Calculated properties

| crystal | symmetry | theory | result |
|---|---|---|---|
| molybdenum diphosphide | C2/m | GGA-PBE | conventional cell volume (Z = 4) 176.6 Å³; volume per atom 14.72 Å³ |
| Cd2SSe | R3m | GGA-PBEsol | conventional cell volume (hexagonal axes) 315.1 Å³; number of formula units Z 3; volume per atom 26.26 Å³ |
| hexagonal WO3 | P6/mmm | MACE-MPA-0 (machine-learned potential) | conventional cell volume (Z = 3) 188.4 Å³ |
| TaNb2VO8 | P-1 | CHGNet 0.3.0 (machine-learned potential) | conventional cell volume (Z = 1) 145.8 Å³ |
| MgLaLuSiO6 | R3 | r²SCAN | conventional cell volume (hexagonal axes, 30 atoms) 320.6 Å³ |
| Cs4Mo3O10(OH)2 | Fdd2 | r²SCAN | conventional cell volume (168 atoms) 3599 Å³ |
| ZrAl5 | Cmmm | r²SCAN | conventional cell volume 202.4 Å³; number of formula units Z 2; volume per atom 16.87 Å³ |
| tetragonal terbium(III) phosphate | - | BEEF-vdW | conventional cell volume 300.0 Å³; number of atoms in the cell 24 |
| NbTiN | P31m | MACE-MPA-0 (machine-learned potential) | conventional cell volume (9 atoms) 117.5 Å³; volume per atom 13.06 Å³ |
| Fe3Ir8 | C2/m | GGA-PBEsol | conventional cell volume (22 atoms) 292.5 Å³ |
| BaSrZn4AlSn3 | I2_12_12_1 | GGA-PBEsol | conventional cell volume (Z = 4) 926.8 Å³ |
| epsilon-Ag3Sn | Pmmn | optB88-vdW | conventional cell volume (Z = 2) 156.7 Å³ |
| zinc-blende cadmium monoxide | - | GGA-PBEsol | conventional cell volume (Z = 4) 130.6 Å³ |
| CaSn2Se3 | Immm | GGA-PBEsol | conventional cell volume (12 atoms) 315.6 Å³ |
| ZrSnTe4 | P-3m1 | DFT-LDA | conventional cell volume (Z = 1) 178.9 Å³ |
| Co8Si2VGe | Pm | GGA-PBEsol | conventional cell volume 126.9 Å³; number of atoms in the cell 12 |
| Pb5Bi2O8 | P1 | r2SCAN+rVV10 | conventional cell volume (15 atoms) 287.9 Å³; volume per atom 19.19 Å³ |
| Ba3In2O6 | I4/mmm | r²SCAN | conventional cell volume 383.2 Å³; number of atoms in the cell 22 |
| KAu4Si | Cmcm | r²SCAN | conventional cell volume 529.9 Å³; number of formula units Z 4 |
| Cu3Ga2AlO6 | P63/mcm | r2SCAN+U | conventional cell volume (Z = 2) 254.2 Å³ |
| orthorhombic dicalcium germanide | - | PET-MAD-S 1.6+D3(BJ) (machine-learned potential) | conventional cell volume 324.6 Å³; number of formula units Z 4 |
| MnCo2Ge | Fm-3m | MACE-MPA-0 (machine-learned potential) | conventional cell volume 188.8 Å³; number of formula units Z 4 |
| LiVMoS4 | Pmma | HSE | conventional cell volume (Z = 2) 229.2 Å³ |
| Sc4PSe3 | Pm-3m | TM | conventional cell volume (Z = 1) 156.9 Å³ |